DFT results

According to MACE-MPA-0 (machine-learned potential), Be2Pb2BiSb3 (C2) (remark: without LO-TO splitting) has a top zone-centre optical mode of 452 1/cm.

At the r2SCAN+rVV10 level, CaInTe2 (P4/mmm) shows a B_0 of 44 GPa.

At the r²SCAN level, RbKGa2H8 (R-3) shows a calculated smallest direct gap of 5.54 eV.

At the CHGNet 0.3.0 (machine-learned potential) level, Hf5MoCo4 (P4/mmm) (+4.5% shear, axes [100] and [001]) shows an elastic strain energy of 1.182 meV atom⁻¹ and a shear stress τ of 0.472 GPa.

According to r2SCAN+U and HSE06, Sr3CrSbO7 (I4mm) (remark: signs depend on the cell's orientation) has a piezoelectric coefficient d15 of -5.3 pC/N, a piezoelectric coefficient d31 of 0.3 pC/N and a piezoelectric coefficient d33 of -3.8 pC/N.

At the r²SCAN level, Ti3MoC4 (R-3m) shows a N(E_F) of 0.24 per eV per atom.

At the r2SCAN-L level, NaBrF (I4/mmm) shows a mean atomic volume of 19 Å^3/atom.

According to HSE06, SbP2O6F (C2/c) has a calculated smallest direct gap of 5.34 eV, a calculated band gap including spin-orbit coupling of 5.26 eV and a calculated direct band gap with SOC of 5.26 eV.

According to HSE06 + spin-orbit coupling, SrLaAsTe (R3m) has an a-axis Seebeck coefficient α_a (undoped, T = 600 K) of -231 μV K⁻¹, an a-axis Seebeck coefficient α_a (undoped, T = 900 K) of -213 μV K⁻¹, an intrinsic S_cc(600 K) of -249 μV K⁻¹ and an intrinsic S_cc(900 K) of -204 μV K⁻¹.

At the r²SCAN level, In2NbO3 (P21/c) shows a ρ_calc of 6.18 g/cm^3, a cohesive energy of the solid of 5.21 eV/atom and an electronic DOS g(E_F) of 0.16 per eV per atom.

At the OFR2 level, TlAsSe2 (P21/c) shows a calculated bandgap energy of 1.0 eV.

At the r²SCAN level, CdScF5 (C2/c) shows a m_e* of 0.66 m0.

At the PBEsol level, Cd6S2Se3Te (Pm) (-1.6% axial strain in the [001] direction) shows a hole eff. mass (directional harmonic avg.) of 0.178 m0, an elastic strain energy of 1.454 meV atom⁻¹ and a uniaxial stress (tension positive) of -0.925 GPa.

At the r²SCAN level, Ta5W4 (I4/mmm) shows a plasma energy of 5.85 eV, a v_F,rms of 5.25 ×10⁵ m/s, a product of electrical resistivity ρ and carrier mean free path λ of 8.40 ×10⁻¹⁶ Ω m², a plasma frequency along the direction where it is lowest of 5.22 eV, an ω_p,max of 6.94 eV and a ρ × λ (best axis) of 6.03 ×10⁻¹⁶ Ω m².

According to r²SCAN, Sc6NiRu (I4/mmm) has a L* value of 71, an a* (CIELAB colour) of 4, a CIELAB b* (+ yellow, − blue) of -1 and a chroma in the CIE L*a*b* colour space of 4.

At the r²SCAN level, 119Sn Mössbauer spectroscopy of Ca5Al2Sn (I4/mcm) shows an isomer shift at Sn nuclei (CaSnO3 or SnO2 standard) of 1.89 mm/s, a Mössbauer quadrupole splitting of tin of 0.07 mm/s, an electric field gradient V_zz at Sn of -0.82 ×10²¹ V/m² and a η of the EFG at Sn of 0.00.

At the r2SCAN+U shifted to the HSE06 gap level, Ni2V2O7 (P21/c) shows a direct optical absorption onset E_onset at 1 μm⁻¹ of 3.93 eV, a calculated absorption threshold measured from the band-gap energy of 0.09 eV, a direct optical absorption onset E_onset at 10 μm⁻¹ of 4.13 eV, a coefficient of direct absorption for 589 nm light of 0.00 per μm and an ideal solar cell efficiency η (thickness L = 0.5 μm, direct absorption) of 0.1 %.

At the DD-r2SCANH level, Cd2Zn3O5 (Imm2) shows a calculated bandgap energy of 1.9 eV. In the lab, Cd0.4Zn0.6O (alloy, wurtzite, P63mc) shows an optical gap of 2.95 eV (direct, electrodeposited polycrystalline film, optical transmission).

At the r2SCAN+rVV10 level, Cs2BaPbF6 (P2_1/c) shows a B_0 of 42 GPa.

At the r²SCAN level, YMgIr (P-62m) shows a D(E_F) with spin-orbit interaction of 0.50 per eV per atom and an atomisation energy per atom including spin-orbit effects of 4.74 eV/atom.

According to r²SCAN, strontium azide (Sr(N3)2) (Fddd) has a centroid of the Sr-projected phonon DOS of 126 1/cm and a centroid of the N-projected phonon DOS of 640 1/cm.

According to r²SCAN, the (102) surface of Pt7Ge(SO4)8 (P-1) (remark: perhaps lowered by a distortion) has a surface energy of 0.5 J m-2.

According to r²SCAN, Y3CoAg (P-1) has an avg. Bader vol. (Y) of 20.2 Å3, an avg. Bader vol. (Co) of 28.7 Å3 and an avg. Bader vol. (Ag) of 34.9 Å3.

According to r2SCAN+rVV10, a-Ta0.44Si0.37Hf0.19O2.22 (remark: a learned potential made the glass) has a site-averaged Hf Born charge of 4.93 e, a site-averaged O Born charge of -2.13 e, a site-averaged Si Born charge of 3.68 e and a site-averaged Ta Born charge of 5.61 e.

According to r2SCAN+rVV10, a-Ta0.67La0.33O2.17 (remark: a learned potential made the glass) has a volumetric mass density of 7.243 g/cm^3, an E-modulus of 79.861 GPa, an average number of nearest neighbors per cation of 6.229, a mean bond distance of 2.178 Å and a formation energy per atom of -3.295 eV/atom.

At the r²SCAN level, Rh2Zn3 (P4/m) shows a volume-specific absorption cross-section σ_abs/V of a small sphere in H₂O (400–700 nm) of 19 μm²/μm³ and a volume-specific absorption cross-section σ_abs/V of a small sphere in H₂O (700–1350 nm) of 5.4 μm²/μm³.

At the r2SCAN+rVV10 level, Cs2NaCmI6 (Fm-3m) shows an occupied I 5p band center relative to the valence band maximum of -1.15 eV.

At the r²SCAN level, PuRh2Au (P4/mmm) shows a formation energy from the elements of -0.5 eV/atom.

According to r2SCAN+rVV10, RbNaInI6 (P1) has a N(E_F) of 0.056 per eV per atom.

At the r2SCAN+U+rVV10 level, Rb3V2Cl9 (P63/mmc) shows a Curie-Weiss temperature θ_CW of 0.75 K.

According to r²SCAN, MnFeGe (Pnma) (remark: metallic, and in good metals electrons carry most of the heat) has a ratio of bulk modulus to shear modulus of 2.17, a speed of sound (transverse waves) of 2.90 km s⁻¹, a v_m of 3.24 km s⁻¹, a Debye temperature of 406 K and a κ_min of 1.1 W/m·K.

According to PBEsol, a (331)-oriented surface of Li2AgAu (Fm-3m) has a work function φ of 3.5 eV.